Calculations on V2Si2O7 [P-1, no. 2] with Boltzmann equation in r2SCAN+U (remark: without scattering by spins) yield a ratio of κph along the most conductive direction to that along the least conductive (300 K, Boltzmann equation, r²SCAN+U) of 1.04, a lattice thermal conductivity along the least conductive direction at 300 K (BTE, r2SCAN+U) of 7.25 W m-1 K-1 and an average κ_lat (r2SCAN+U, 300 K) of 7.40 W m-1 K-1.
Calculations on La5Mo2O12 [C2] with Boltzmann equation in r2SCAN+U (remark: without scattering by spins) yield a ratio of κph along the most conductive direction to that along the least conductive (300 K, Boltzmann equation, r²SCAN+U) of 1.30, a lattice thermal conductivity along the least conductive direction at 300 K (BTE, r2SCAN+U) of 3.76 W m-1 K-1 and an average κ_lat (r2SCAN+U, 300 K) of 4.22 W m-1 K-1.